Calculated properties

## SnCdCu₂SeTe₃ in Cm, #8, -2% [100] uniaxial strain
LDA results
average DOS within approximately ±0.2 eV of the Fermi level: 0.070 states/eV per atom

## MoW₂Ta₂ in I4mm, #107, +1% [100] uniaxial strain
r2SCAN+SOC results
average DOS within approximately ±0.2 eV of the Fermi level: 0.482 states/eV per atom

## Ga₅PBi₂Sb₂ in R3m, #160
HSE results
average DOS within approximately ±0.2 eV of the Fermi level: 0.029 states/eV per atom

## PdCoZr₄(101) in P4/mcc, #124, 8.3 Å thin film
optPBE-vdW results
average DOS within approximately ±0.2 eV of the Fermi level: 1.183 states/eV per atom

## PdRhSc₂ in P4/mmm, #123
HSE results
remark: doubtful: differences from other cells or methods may come from unequal k-meshes, smearings or other settings
average DOS within approximately ±0.2 eV of the Fermi level: 0.397 states/eV per atom

## Au₂Zr₃Hf(110) in P4mm, #99, 4.6 Å thin film
MGGAC results
average DOS within approximately ±0.2 eV of the Fermi level: 1.241 states/eV per atom

## HfCaSb₂ in R3m, #160, at the lattice parameters of CaTiSb₂
HSE results
average DOS within approximately ±0.2 eV of the Fermi level: 0.200 states/eV per atom
⟨v_F⟩: 6.393 10⁵ m/s

## NiPt₂Co(110) in Pmm2, #25, 6.5 Å thin film
r2SCAN+rVV10 results
average DOS within approximately ±0.2 eV of the Fermi level: 0.824 states/eV per atom
maximum spin magnetic moment on a single atom: 2.212 Bohr magnetons